Calculated properties

With PBEsol on HSE06 bands + SOC, we obtain for 3R-MoSSe (space group R3m) (-1.5% biaxial strain in the (0001) plane) an out-of-plane electron mobility at 300 K under in-plane strain of 206.6 cm² V⁻¹ s⁻¹, a direction-averaged hole drift mobility at 300 K of 163.6 cm² V⁻¹ s⁻¹, a μh (strain-plane average, 300 K) of 191.3 cm² V⁻¹ s⁻¹ and a μh,⊥ (⊥ to strained plane, T = 300 K) of 108.2 cm² V⁻¹ s⁻¹.